Calculated properties

- LaInO3 (space group Imma): DFT-r2SCAN cell volume 283.4 Å³, number of formula units Z 4
- InGa2Al2P5 (space group I-4m2, #119): DFT-r2SCAN cell volume 426.2 Å³, number of formula units Z 2